{"compound": "SnNi3", "space_group": "I4/mmm", "method": "PBEsol", "conventional cell volume (Z = 4) [Å³]": 199.2}
{"compound": "Cr12CdHgGe2", "space_group": "Fm-3, No. 202", "method": "PET-OMat-S (machine-learned potential)", "conventional cell volume [Å³]": 828.3, "number of formula units Z": 4, "volume per atom [Å³]": 12.94}
{"compound": "V3Ni2", "space_group": "I4/mmm, No. 139", "method": "vdW-DF3-opt1", "conventional cell volume (10 atoms) [Å³]": 117.7}
{"compound": "KNa3HgTe3", "space_group": "Pmm2, No. 25", "method": "r2SCAN", "conventional cell volume [Å³]": 273.4, "number of atoms in the cell": 8}
{"compound": "Er3NiB5P2", "space_group": "Cmcm", "method": "PBE", "conventional cell volume (Z = 4) [Å³]": 565.4}
{"compound": "diamond cubic tin", "method": "PET-OMat-S (machine-learned potential)", "conventional cell volume (8 atoms) [Å³]": 294.6}
{"compound": "Co3Ir", "space_group": "P4/mmm, No. 123", "method": "PBEsol", "conventional cell volume (4 atoms) [Å³]": 45.44}
{"compound": "FeCo2Ni", "space_group": "C2/m, No. 12", "method": "SCAN", "conventional cell volume [Å³]": 87.86, "number of formula units Z": 2}
{"compound": "Y3Au5", "space_group": "P-62m, No. 189", "method": "r2SCAN", "conventional cell volume (Z = 1) [Å³]": 176.8}
{"compound": "GaSeS", "space_group": "P1, No. 1", "method": "rev-vdW-DF2", "conventional cell volume (6 atoms) [Å³]": 139.8}
{"compound": "NaTaTe2", "space_group": "P2_1/m, No. 11", "method": "r2SCAN+rVV10", "conventional cell volume [Å³]": 199.4, "number of formula units Z": 2, "volume per atom [Å³]": 24.93}
{"compound": "BaSrSnTiO6", "space_group": "Pmmm, No. 47", "method": "SevenNet-0 (machine-learned potential)", "conventional cell volume [Å³]": 134.9, "number of formula units Z": 1, "volume per atom [Å³]": 13.49}
{"compound": "LiUBr5", "space_group": "C2/c, No. 15", "method": "r2SCAN+U", "conventional cell volume [Å³]": 1030, "number of formula units Z": 4, "volume per atom [Å³]": 36.80}
{"compound": "Ti3Mo", "space_group": "Imma, No. 74", "method": "EAM (force field)", "remark": "doubtful: it relaxed to a cell whose proportions differ from the given one's by over 8%", "conventional cell volume [Å³]": 273.3, "number of formula units Z": 4, "volume per atom [Å³]": 17.08}
{"compound": "Ba4AsI5", "space_group": "Immm", "method": "PBEsol", "conventional cell volume (20 atoms) [Å³]": 893.5}
{"compound": "InTa6C3Se6", "space_group": "P31m, No. 157", "method": "r2SCAN", "conventional cell volume [Å³]": 314.4, "number of formula units Z": 1}
{"compound": "AlCrO3", "space_group": "R3c, No. 161", "method": "r2SCAN+rVV10", "conventional cell volume (hexagonal axes) [Å³]": 271.8, "number of formula units Z": 6}
{"compound": "Ti4IrAg", "space_group": "P4/mmm, No. 123", "method": "r2SCAN", "conventional cell volume [Å³]": 97.75, "number of atoms in the cell": 6}
{"compound": "tetragonal SrHfO3", "space_group": "I4/mcm", "method": "AM05", "conventional cell volume [Å³]": 272.1, "number of atoms in the cell": 20}
{"compound": "Tl3AsS3", "space_group": "R3m, No. 160", "method": "r2SCAN+rVV10", "conventional cell volume (hexagonal axes, 21 atoms) [Å³]": 554.4}
{"compound": "LiCa3MgB3N6", "space_group": "R-3m, No. 166", "method": "SevenNet-l3i5+D3(BJ) (machine-learned potential)", "conventional cell volume (hexagonal axes, 42 atoms) [Å³]": 487.7}
{"compound": "In2Ga2P3As", "space_group": "Amm2", "method": "PBE", "conventional cell volume [Å³]": 390.1, "number of formula units Z": 2, "volume per atom [Å³]": 24.38}
{"compound": "Au2PbSb2", "space_group": "Cmcm, No. 63", "method": "optB88-vdW", "conventional cell volume (20 atoms) [Å³]": 661.3}
{"compound": "CaNiF6", "space_group": "R-3, No. 148", "method": "r2SCAN+U", "conventional cell volume (hexagonal axes) [Å³]": 306.2, "number of formula units Z": 3, "volume per atom [Å³]": 12.76}